DFT results

With PET-MAD-S 1.6 (machine-learned potential), we obtain for Ba2SrAg in P4/mmm a lowest optical phonon at the zone centre (negative if imaginary) of 42.33 cm⁻¹.
With GGA-PBEsol, we obtain for Cs4AuCuAs2 in C2/m (+0.75% uniaxial strain along [100]) a lowest optical phonon at the zone centre (negative if imaginary) of 35.66 cm⁻¹.
With GGA-PBEsol, we obtain for Cs2NaLiTe2 in P-4m2 a lowest optical phonon at the zone centre (negative if imaginary) of 42.05 cm⁻¹, a mean lattice thermal conductivity at 300 K of 0.695 W/(m K), a lattice thermal conductivity across the c axis at 300 K of 0.788 W/(m K), a lattice thermal conductivity along the c axis at 300 K of 0.510 W/(m K) and a mean lattice thermal conductivity at 300 K with a single isotope of each element of 0.698 W/(m K).
Calculations on ScSeF in P63/mmc with DFT-LDA yield a lowest optical phonon at the zone centre (negative if imaginary) of 100.8 cm⁻¹.
With SevenNet-l3i5 (machine-learned potential), we obtain for α-Sr2CrO4 a lowest optical phonon at the zone centre (negative if imaginary) of 104.3 cm⁻¹.
Calculations on MgMn2P2 in P-3m1 with GGA-PBEsol yield a lowest optical phonon at the zone centre (negative if imaginary) of 171.6 cm⁻¹.
With PET-OMat-S (machine-learned potential), we obtain for TiNbNi2Cd2 in P-3m1 a lowest optical phonon at the zone centre (negative if imaginary) of 66.50 cm⁻¹.
With r2SCAN+D3(BJ), we obtain for 1T-TiS2 in P-3m1 (+2% uniaxial strain along [11-20], other dimensions held) a lowest optical phonon at the zone centre (negative if imaginary) of 126.8 cm⁻¹.
Calculations on L12 Pt3Pb with GGA-PBEsol yield a lowest optical phonon at the zone centre (negative if imaginary) of 84.81 cm⁻¹.
With GGA-PBEsol, we obtain for Ti2Pd2GeSi in R3m a lowest optical phonon at the zone centre (negative if imaginary) of 101.4 cm⁻¹, a mean lattice thermal conductivity at 300 K of 24.13 W/(m K), a lattice thermal conductivity across the c axis at 300 K of 24.84 W/(m K), a lattice thermal conductivity along the c axis at 300 K of 22.71 W/(m K) and a mean lattice thermal conductivity at 300 K with a single isotope of each element of 25.67 W/(m K).
With GGA-PBEsol, we obtain for CrO in P42/mmc (remark: not the ground state) a lowest optical phonon at the zone centre (negative if imaginary) of 202.2 cm⁻¹.
Calculations on Cs2RbMg3H9 in R-3m (under uniaxial strain of -3% in the [11-20] direction) with LC-ωPBE yield a lowest optical phonon at the zone centre (negative if imaginary) of 59.59 cm⁻¹.
Calculations on Ta2V3 in Fmmm (at 8 GPa) with SevenNet-0 (machine-learned potential) yield a lowest optical phonon at the zone centre (negative if imaginary) of 50.73 cm⁻¹.
With HSE, we obtain for PdCu4Bi in F-43m (at the lattice parameters of PdCu4Sb) a lowest optical phonon at the zone centre (negative if imaginary) of 66.16 cm⁻¹.
Calculations on BaInAl in I4/mmm with HSE yield a lowest optical phonon at the zone centre (negative if imaginary) of 48.48 cm⁻¹.
Calculations on Zn2La2CuAgP4 in Cm with GGA-PBEsol yield a lowest optical phonon at the zone centre (negative if imaginary) of 71.70 cm⁻¹.
With GGA-PBEsol, we obtain for BaMg2Ag2 in I4/mmm a lowest optical phonon at the zone centre (negative if imaginary) of 82.05 cm⁻¹.
With GGA-PBEsol, we obtain for Ga3P2Sb in P-4m2 a lowest optical phonon at the zone centre (negative if imaginary) of 40.49 cm⁻¹.
With rVV10, we obtain for CS2 in P42/mnm a lowest optical phonon at the zone centre (negative if imaginary) of 54.93 cm⁻¹.
Calculations on Li2SiO3 in Cc with GGA-PBEsol yield a lowest optical phonon at the zone centre (negative if imaginary) of 184.8 cm⁻¹, a mean electronic relative permittivity of 2.738 and a long-wavelength refractive index (mean over directions) of 1.655. As measured, Li2SiO3 (amorphous) has a refractive index of 1.559 (at 589 nm).
Calculations on Sc4Bi2SeS in I-4m2 with SevenNet-0 (machine-learned potential) yield a lowest optical phonon at the zone centre (negative if imaginary) of -92.31 cm⁻¹.
Calculations on La3PS2 in Immm (at the lattice parameters of Y3PS2) with SevenNet-l3i5 (machine-learned potential) yield a lowest optical phonon at the zone centre (negative if imaginary) of 83.71 cm⁻¹.
Calculations on La4AsPI4 in C2/m with rVV10 yield a lowest optical phonon at the zone centre (negative if imaginary) of 54.09 cm⁻¹.
Calculations on PtPdAg4 in Pmmm with SevenNet-0 (machine-learned potential) yield a lowest optical phonon at the zone centre (negative if imaginary) of 30.65 cm⁻¹.
With rVV10, we obtain for Tl3TeI in C2/m a lowest optical phonon at the zone centre (negative if imaginary) of 15.88 cm⁻¹.
With r2SCAN+D3(BJ), we obtain for HfN2O6F2 in P-3m1 a lowest optical phonon at the zone centre (negative if imaginary) of -114.6 cm⁻¹.
Calculations on AuAsTe4 in C2/m (under uniaxial strain of -1.5% in the [100] direction) with GGA-PBEsol yield a lowest optical phonon at the zone centre (negative if imaginary) of 47.23 cm⁻¹.
Calculations on BaPBiO6 in P312 (at the lattice parameters of BaVBiO6) with r²SCAN yield a lowest optical phonon at the zone centre (negative if imaginary) of 83.44 cm⁻¹.
With GGA-PBEsol, we obtain for HfMn2Sb2 in I4/mmm a lowest optical phonon at the zone centre (negative if imaginary) of 68.34 cm⁻¹.
With PET-OMAD-S (machine-learned potential), we obtain for LuY5Bi6 in C2/m a lowest optical phonon at the zone centre (negative if imaginary) of 27.16 cm⁻¹.
With r²SCAN, we obtain for GaAl2N3 in P4/nmm (ε_biax = -2.4% in the (110) plane) a lowest optical phonon at the zone centre (negative if imaginary) of 153.0 cm⁻¹, a mean lattice thermal conductivity at 300 K of 26.47 W/(m K), a lattice thermal conductivity across the c axis at 300 K of 29.74 W/(m K), a lattice thermal conductivity along the c axis at 300 K of 19.93 W/(m K) and a mean lattice thermal conductivity at 300 K with a single isotope of each element of 26.64 W/(m K).
Calculations on EuZn3In in I4mm with HSEsol yield a lowest optical phonon at the zone centre (negative if imaginary) of 41.08 cm⁻¹.